Computed values

## monoclinic SrRu2S5 in C2/m, no. 12
DFT-r2SCAN results
remark: the magnetic order is undecided
magnetic moment per formula unit: 1.15 μB

## tetragonal ThTiPO in P4/nmm, no. 129
r2SCAN+rVV10 results
total spin moment: 0.00 μB per formula unit

## orthorhombic MgCdPu2O8 in Cmmm, no. 65
DFT-r2SCAN results
total spin moment: 0.00 μB per formula unit

## hexagonal La3CuSnS7 in P6_3, no. 173
DFT-r2SCAN results
total magnetic moment per formula unit: 0.00 μB

## orthorhombic FeGeO3 in Pmma, no. 51
HLE17 results
remark: other calculations of this phase find no net moment
magnetic moment: 4.0 μB per formula unit

## hexagonal FeNb4S8 in P6_3/mmc, no. 194
DFT-r2SCAN results
total magnetic moment: 0.00 μB per formula unit

## tetragonal K5MnZrNbO5F6 in P-42_1m, no. 113
r2SCAN+rVV10 results
magnetic moment: 0.00 μB/formula unit

## rhombohedral AgAs6 in R-3, no. 148
DFT-r2SCAN results
net magnetic moment: 0.00 μB per formula unit

## SrSn in Cmcm
DFT-r2SCAN results
net magnetisation: 0.00 μB per formula unit

## trigonal LaGeSbO6 in P312, no. 149
DFT-HSE06 results
total magnetic moment: 0.00 μB per formula unit

## K3RhF6 in Fm-3m
DFT-r2SCAN results
total magnetic moment: 0.00 μB per formula unit

## cubic Ca12AuZn6 in Im-3, no. 204
DFT-r2SCAN results
net moment per formula unit: 0.62 μB

## orthorhombic Ag4Bi2O5 in Pmm2, no. 25
DFT-r2SCAN results
total magnetic moment: 0.00 μB per formula unit

## cubic VCo2Ge in Fm-3m, no. 225
DFT-HSE06 results
magnetic moment per formula unit: 3.0 μB

## Sr3YFeO6 in R-3c
r2SCAN+U results
magnetic moment: 0.00 μB/formula unit

## trigonal Pd2Te4Se3 in P3m1, no. 156
r2SCAN+rVV10 results
magnetic moment: 0.00 μB per formula unit

## orthorhombic Y3IrSi2 in Pnma, no. 62
DFT-r2SCAN results
net magnetic moment: 0.56 μB per formula unit

## rhombohedral MnPtO3 in R-3, no. 148
r2SCAN+rVV10 results
net magnetisation: 0.00 μB per formula unit

## orthorhombic TbPd2Cd4 in Fmmm, no. 69
DFT-r2SCAN results
remark: 4f moments left out
magnetic moment: 0.00 μB/formula unit

## hexagonal UPt3
DFT-r2SCAN results
total magnetic moment per formula unit: 1.9 Bohr magnetons

## Ni2In-type CaF2 in P63/mmc
DFT-r2SCAN results
total spin moment: 0.00 μB/formula unit

## orthorhombic CeNb2N4 in Cmcm, no. 63
DFT-r2SCAN results
remark: the magnetic order is undecided
total magnetic moment per formula unit: 0.51 Bohr magnetons

## rhombohedral YSbCl6 in R-3, no. 148
r2SCAN+rVV10 results
total spin moment: 0.00 μB per formula unit

## orthorhombic Cd3PI3 in Pmm2, no. 25
r2SCAN+rVV10 results
magnetic moment: 0.00 μB per formula unit